compound; symmetry; method; remark; result
IrTe2; P-3m1; PBE+D3(BJ); -; cell volume V (3 atoms) 71.08 Å³
As1 Ir2 La1 Si1; I4mm, no. 107; r²SCAN+rVV10; -; "unit cell volume 179.0 Å³; number of formula units Z 2"
Ga2 Mg1 Pt1; F-43m, no. 216; r2SCAN; -; volume of the conventional unit cell (16 atoms) 259.4 Å³
La4CoBi2; P21/m; PBEsol; -; "conventional cell volume 424.7 Å³; number of formula units Z 2; volume per atom 30.34 Å³"
K1 O4 S1; P-1, no. 2; MACE-MPA-0 (machine-learned potential); doubtful: it relaxed to a cell whose proportions differ from the given one's by over 8%; unit cell volume (Z = 2) 200.2 Å³
Bi1 Pb1; C2/m, no. 12; PBE; -; conventional cell volume (Z = 8) 560.0 Å³
Ba3 In2 O6; Pmc21, no. 26; r2SCAN; -; volume of the unit cell (44 atoms) 738.8 Å³
Al1 Nb1 Ta1; Imma, no. 74; r²SCAN+SOC; -; "conventional cell volume (Z = 4) 210.8 Å³; volume per atom 17.57 Å³"
C14H8Se2; Pbca, no. 61; rVV10; -; "cell volume 1082 Å³; number of atoms in the cell 96; volume per atom 11.27 Å³"
Br2 Cl1 I3 Rb2 W1; Cm, no. 8; PBEsol; -; "unit cell volume 619.9 Å³; number of formula units Z 2"
Cu1 Eu2 In4 Rh1; Amm2, no. 38; r2SCAN; -; unit-cell volume (16 atoms) 367.0 Å³
ordered Sn0.5Ge0.25Si0.25; P-4m2, no. 115; RPBE; -; "cell volume 118.8 Å³; number of atoms in the cell 4"
Ga7 Ho1 Ni5; Imm2, no. 44; r2SCAN; -; "unit cell volume 357.2 Å³; number of formula units Z 2; volume per atom 13.74 Å³"
Cl2 Ge1 Y2; R-3m, no. 166; r²SCAN+rVV10; -; unit cell volume (hexagonal axes, 15 atoms) 394.5 Å³
Ir1 Pd2 Zn4; I4/mmm, no. 139; r2SCAN; -; unit-cell volume (Z = 2) 212.4 Å³
RbCO3; R-3c; HSE06; -; unit cell volume (hexagonal axes, 30 atoms) 624.2 Å³